NaInSb2 (P21); strained cells' levels (r²SCAN, without spin-orbit coupling); deformation potential E_def of the valence band: 0.8 eV